formula	symmetry	case	theory	remark	result
Pd8Sn3Pb	Pm	-3% uniaxial strain along [100]	vdW-DF-C09	-	density of states within about 0.4 eV of the Fermi level 0.379 states/eV per atom
Ba4GeP	P4/mmm	-	PBEsol+D3(BJ)	-	density of states within about 0.4 eV of the Fermi level 0.634 states/eV per atom
TaPd6Te	P4/mmm	substitutional Fe impurity at the Pd site (next to 8 Pd and 4 Ta), 1 out of 24	r2SCAN+rVV10	-	density of states within about 0.4 eV of the Fermi level 0.509 states/eV per atom; spin polarisation near the Fermi level -11.50 %; net spin moment of the cell 2.841 μB; largest spin moment on one atom 3.076 μB
LaZnSi	P63/mmc	substitutional In impurity at the Si site, 1 out of 12	r2SCAN+rVV10	-	density of states within about 0.4 eV of the Fermi level 0.591 states/eV per atom
IrCo2Ga	F-43m	-	WC	-	density of states within about 0.4 eV of the Fermi level 1.062 states/eV per atom; spin polarisation near the Fermi level -63.61 %; largest spin moment on one atom 1.735 μB
TcCl3	C2/m	-	vdW-DF-cx	-	density of states within about 0.4 eV of the Fermi level 0.700 states/eV per atom
Hf4ZrS9Te	P3m1	-	SCAN+rVV10	-	density of states within about 0.4 eV of the Fermi level 0.181 states/eV per atom
Ti3Mo3Ru7	R3m	substitutional Hf impurity at the Mo site (next to 4 Mo and 12 Ru), 1 out of 12	DFT-r2SCAN	-	density of states within about 0.4 eV of the Fermi level 1.117 states/eV per atom
La8Sb3As2S3	C2/m	uniaxially strained by -1% along [001]	DFT-HSE06	-	density of states within about 0.4 eV of the Fermi level 0.299 states/eV per atom; energy relative to the unstrained cell 0.819 meV/atom; uniaxial stress, positive in tension -0.864 GPa
B2 NiMn	-	-	DFT-PBEsol	-	density of states within about 0.4 eV of the Fermi level 0.803 states/eV per atom; spin polarisation near the Fermi level -40.87 %; largest spin moment on one atom 3.425 μB
RuIrNi4Al2C	P4mm	1 + 1 superlattice	DFT-HSE06	-	density of states within about 0.4 eV of the Fermi level 0.325 states/eV per atom
Zr2Pd2Cu2GaIn	P-4m2	-	BEEF-vdW	-	density of states within about 0.4 eV of the Fermi level 0.440 states/eV per atom
YCu11Zn	P-1	neutral interstitial B atom, calculated in a cell of 26 atoms	DFT-HSE06	-	density of states within about 0.4 eV of the Fermi level 0.313 states/eV per atom
Ga5NAs4	Imm2	-	r2SCAN+SOC	-	density of states within about 0.4 eV of the Fermi level 0.020 states/eV per atom
SrFeCr2O8	P-3m1	+2% uniaxial strain along [11-20], other dimensions held	DFT-HSE06	-	density of states within about 0.4 eV of the Fermi level 0.148 states/eV per atom; spin polarisation near the Fermi level -100 %; largest spin moment on one atom 4.055 μB
La2Ir2Ni	C2/m	-	DFT-r2SCAN	-	density of states within about 0.4 eV of the Fermi level 0.593 states/eV per atom
ZrIr2Cu	P4/mmm	substitutional Au impurity at the Ir site, 12.5% Au substitution	r2SCAN+SOC	-	density of states within about 0.4 eV of the Fermi level 0.486 states/eV per atom
Mn3Zn2Ga2	C2/m	-	DFT-r2SCAN	-	density of states within about 0.4 eV of the Fermi level 0.508 states/eV per atom; spin polarisation near the Fermi level -45.31 %; largest spin moment on one atom 3.306 μB
PtGe2	Pnnm	-	DFT-PBEsol	-	density of states within about 0.4 eV of the Fermi level 0.371 states/eV per atom
Bi	Pnma	-	DFT (LDA)	doubtful	density of states within about 0.4 eV of the Fermi level 0.471 states/eV per atom
BaCoGa6	P4/mmm	substitutional Zn impurity at the Ga site (next to 5 Ga), 4.17% Zn substitution	HISS	-	density of states within about 0.4 eV of the Fermi level 0.317 states/eV per atom
half-Heusler YbPdBi	-	neutral Pd self-interstitial, calculated in a cell of 24 atoms	DFT-r2SCAN	doubtful	density of states within about 0.4 eV of the Fermi level 5.333 states/eV per atom
Mg4Sn2STe5	P3m1	-	optB88-vdW	-	density of states within about 0.4 eV of the Fermi level 0.056 states/eV per atom
YZnNiGe2	F222	-	HSE03	-	density of states within about 0.4 eV of the Fermi level 0.194 states/eV per atom